Simulation summary

We ran r2SCAN+rVV10 on BiAsS3 (Pnma) and found that its As–S nearest-neighbor distance is 2.27 Å and its Bi–S nearest-neighbor distance is 2.80 Å. When scandium dioxide (C2/m) (-1.2% (001) biaxial strain) is calculated with hybrid DFT (HSE06), the longest O–X distance (X = first-shell neighbor) is 2.145 Å and the ε_⊥ (normal to the (001) plane) is 1.170 %. We ran DFT (r2SCAN) on Nd3Te2 (Pnma) and found that its ρ_calc is 7.17 g cm⁻³, its ΔE vs. competing phases is -13 meV atom⁻¹ and its DOS at the Fermi level is 0.51 per eV per atom. We ran DFT (r2SCAN) on Am3TaO6Cl3 (P63/m) and found that its ΔE_f is -2.98 eV per atom. We ran DFT (r2SCAN) on Ca2InGa6 (P-3m1) and found that its occupation n_4p per Ga atom is 2.3 and its centroid of the occupied Ga 4p PDOS (E_F = 0) is -3.36 eV. We ran r2SCAN+rVV10 on amorphous La38Ti33Hf29 oxide (remark: a learned potential made the glass) and found that its site-averaged Hf Born charge is 4.91 e, its site-averaged La Born charge is 4.30 e, its site-averaged O Born charge is -2.52 e and its site-averaged Ti Born charge is 4.55 e. When Sc6IrGe2 (P-62m) is calculated with DFT (r2SCAN), the mean interband ε″ (800–2500 nm) is 32. We ran DFT (r2SCAN) on GaAl2N3 (Cm) and found that its electron density-of-states effective mass is 0.28 m_e, its effective density of states at the conduction band edge at room temperature is 3.6e+18 per cm³, its energy of the next conduction band above the lowest one is 1.73 eV, its hole effective mass is 2.0 m_e, its valence band DOS mass is 3.0 m_e and its effective density of states at the valence band edge at room temperature is 1.3e+20 per cm³. When C9H12N4O2S (C2/m) is calculated with r2SCAN+rVV10 shifted to the HSE06 gap, the refractive index n (λ → ∞) is 1.76, the high-frequency dielectric constant ε_∞ is 3.11, the refractive index at a wavelength of 589 nm is 1.82, the birefringence Δn at long wavelengths is 0.416, the Δn at 589 nm is 0.487 and the Abbe number (ν_d) is 19. We ran DFT (r2SCAN) on Mg2AuGa2 (C2/m) and found that its ρ_calc is 6.73 g cm⁻³. We ran PET-OMat-S (machine-learned potential) on Ge2Ga2S5 (P-3m1) (remark: doubtful: it includes the strain energy of another functional's geometry) and found that its ΔE_f is -0.37 eV per atom. When ThMn2GaGe (I4mm) (double counting: fixed, kelvin: 600) is calculated with r2SCAN+DMFT at 600 K with a fixed double counting, paramagnetic, the energy gap from paramagnetic DMFT is 0.0 eV, the largest long-time local moment (z component, paramagnetic DMFT) is 3.03 μ_B and the largest instantaneous local magnetic moment along one axis from DMFT is 3.33 μ_B. We ran DFT-PBEsol on LaInS2 (P63/mmc) and found that its calculated minimum direct band gap is 1.638 eV. We ran DFT (r2SCAN) on LiNi16Si24Te8 (P-3m1) and found that its magnetic moment is 0.00 μB/atom. When the (130) face of LaSnBi (Cmcm) is calculated with DFT (r2SCAN), the specific surface energy is 0.70 J/m². We ran DFT (r2SCAN) on the (010) face of PZT 75/25 (Cm) (outermost layer a half-occupied layer of Pb2Zr2O2, subsurface O) and found that its energy of the lowest unoccupied surface state below the CBM is 0.14 eV and its direction-averaged surface stress (tensile positive) is 1.8 N/m. We ran DFT (r2SCAN) on an amorphous B0.5Si0.5O0.39N0.91 gate dielectric on InGaAs2 (remark: a learned potential made the glass; this method failed its lab check) and found that its dielectric layer mass density is 2.264 g cm⁻³ and its insulator's high-frequency relative permittivity ε_∞ is 2.944. When Ti3Ir (Immm) is calculated with DFT (r2SCAN), the average atomic basin volume of titanium from Bader analysis is 12.3 Å³ and the average atomic basin volume of iridium from Bader analysis is 25.6 Å³. We ran DFT (r2SCAN) on Mg3Pd2Ga (Fd-3m) and found that its principal component of the electric field gradient at the magnesium site is -1.80 ×10²¹ V/m², its magnesium electric field gradient (EFG) asymmetry parameter is 0.27, its Mg NQCC (absolute value) is 8.65 MHz, its Mg NQR frequency ν_NQR (highest line) is 2.56 MHz, its principal component of the electric field gradient at the palladium site is -5.84 ×10²¹ V/m² and its palladium electric field gradient (EFG) asymmetry parameter is 0.00. When Ag2FeF6 (C2/m) is calculated with r2SCAN+U, the magnetic moment is 0.44 μB/atom. We ran r2SCAN+rVV10 on Ba3U2VS9 (P-3m1) and found that its magnitude of the U spin magnetic moment with spin-orbit coupling is 1.17 μ_B and its magnitude of the V spin magnetic moment with spin-orbit coupling is 1.96 μ_B. When the (11-20) face of In3Al2P3Sb2 (R3m) (4.2 Å thick) is calculated with DFT (r2SCAN), the surface electron affinity χ is 3.65 eV. When ZnBe2Te3 (Imm2) is calculated with r2SCAN+rVV10, the ΔE_f is -0.48 eV per atom. We ran DFT-PBEsol on Sr3Ta2TiO9 (P-3m1) and found that its average volume per atom is 12.6 A^3/atom. When MgRh3Ir2 (C2/m) is calculated with DFT (r2SCAN), the interband imaginary permittivity ε″ at 0.5 eV is 132, the interband imaginary permittivity ε″ at 0.75 eV is 106, the interband imaginary permittivity ε″ at 1 eV is 101, the interband imaginary permittivity ε″ at 1.25 eV is 69, the interband imaginary permittivity ε″ at 1.5 eV is 45 and the interband imaginary permittivity ε″ at 2 eV is 32. When Al on Si's site next to interstitial H in 4H-SiC (P63mc) is calculated with DFT (r2SCAN), the trap level E_t − E_v (0/2-) is 2.15 eV. We ran r2SCAN+rVV10 on CuSn3As5 (P21/m) and found that its magnetic moment is 0.00 μB/atom. We ran DFT (r2SCAN) on Zr2WMn3 (R-3m) and found that its magnitude of the Zr spin magnetic moment with spin-orbit coupling is 0.59 μ_B, its magnitude of the W spin magnetic moment with spin-orbit coupling is 0.56 μ_B, its magnitude of the Mn spin magnetic moment with spin-orbit coupling is 2.29 μ_B and its net spin magnetic moment including spin–orbit interaction is 4.07 μB per formula unit. When IrSiSe (P21/c) (at a temperature of 600 K) is calculated with DFT (r2SCAN), the lattice thermal conductivity along the a axis within a single 100 nm grain is 5.5 W/m-K, the intragranular κ_lat along the b axis (grain size 100 nm) is 7.5 W/m-K and the κ_L ∥ c (within one 100 nm grain) is 6.8 W/m-K. When Ta2Sb5S12 (C2/m) is calculated with r2SCAN+rVV10, the modulus of elasticity in shear is 11.9 GPa, the E is 31.5 GPa, the Poisson's coefficient ν is 0.32 and the ρ_calc is 5.03 g cm⁻³. When Pm-3m KZnF3(110) on F-43m SiGe(110) is calculated with r2SCAN+rVV10 with HSE06 band edges, the hole barrier from the film into the substrate is -4.53 eV and the electron barrier from the substrate into the film is 0.842 eV. When FePd6Ag (P4/mmm) is calculated with DFT (r2SCAN), the d ln M/d ln V is 0.25 and the hydrostatic bulk modulus is 170 GPa.